First-principles data

r2SCAN with HSE06 band edges predicts that a Cu interstitial in AgCu₃O₂ (R3̄m, rhombohedral) has a unpaired electrons (charge +1) of 0.00 and a unpaired electrons (charge 0) of 1.

r2SCAN with HSE06 band edges predicts that Mg on La's site in LaBiO4 (C2/c) (remark: further charges may be stable) has a unpaired electrons (charge +3) of 0.00, a unpaired electrons (charge +2) of 1 and a unpaired electrons (charge -1) of 0.00.

r2SCAN with HSE06 band edges gives N on O's site in Ti2SnO6 (P-31m) a unpaired electrons (charge +2) of 1, a unpaired electrons (charge +1) of 0.00 and a unpaired electrons (charge -1) of 0.00.

r2SCAN with HSE06 band edges gives Mo vacancy in Nb2MoO8 (P1) a unpaired electrons (charge +2) of 0.00, a unpaired electrons (charge +1) of 1, a unpaired electrons (charge 0) of 0.00, a unpaired electrons (charge -1) of 1, a unpaired electrons (charge -2) of 2 and a unpaired electrons (charge -6) of 0.00.

r2SCAN with HSE06 band edges predicts that O-site Cl in ZnSeO₃ (Pnma, orthorhombic) (8d: 0.19, 0.08, 0.37) has a unpaired electrons (charge +1) of 0.00, a unpaired electrons (charge 0) of 1 and a unpaired electrons (charge -1) of 0.00.

r2SCAN with HSE06 band edges predicts that an Al vacancy in GaAlO₃ (Pna2₁, orthorhombic) (4a site at (0.19, 0.16, 0.41)) has a unpaired electrons (charge -2) of 1 and a unpaired electrons (charge -3) of 0.00.

r2SCAN+rVV10 with HSE06 band edges gives a Mg vacancy in AgMg₂AlTe₄ (I4̄2m, tetragonal) (remark: further charges may be stable) a unpaired electrons (charge +2) of 0.00, a unpaired electrons (charge +1) of 1, a unpaired electrons (charge -1) of 1 and a unpaired electrons (charge -2) of 0.00.

r2SCAN with HSE06 band edges gives O-site S in Sr₄O(SeO₃)Se₂ (Pm, monoclinic) (Wyckoff site 1b, x = 0.67, y = 0.5, z = 0.33) (remark: further charges may be stable) a unpaired electrons (charge +2) of 0.00, a unpaired electrons (charge +1) of 1 and a unpaired electrons (charge 0) of 0.00.